{"compound": "Ba3MgNp2O9", "space_group": "C2, No. 5", "method": "r²SCAN+U", "mean atoms-in-molecules (AIM) basin volume for Ba [Å3]": 23.3, "mean atoms-in-molecules (AIM) basin volume for Mg [Å3]": 4.8, "mean atoms-in-molecules (AIM) basin volume for Np [Å3]": 14.4, "mean atoms-in-molecules (AIM) basin volume for O [Å3]": 14.3}
{"compound": "γ-TiAl", "space_group": "P4/mmm, No. 123", "method": "r²SCAN", "mean atoms-in-molecules (AIM) basin volume for Ti [Å3]": 12.9, "mean atoms-in-molecules (AIM) basin volume for Al [Å3]": 19.2}
{"compound": "Y2CoC", "space_group": "Immm", "method": "r²SCAN+rVV10", "mean atoms-in-molecules (AIM) basin volume for Y [Å3]": 23.4, "mean atoms-in-molecules (AIM) basin volume for Co [Å3]": 20.6, "mean atoms-in-molecules (AIM) basin volume for C [Å3]": 13.6}
{"compound": "Ba2CuRhO6", "space_group": "C2/m", "method": "r²SCAN", "mean atoms-in-molecules (AIM) basin volume for Ba [Å3]": 21.6, "mean atoms-in-molecules (AIM) basin volume for Cu [Å3]": 7.9, "mean atoms-in-molecules (AIM) basin volume for Rh [Å3]": 9.8, "mean atoms-in-molecules (AIM) basin volume for O [Å3]": 12.2}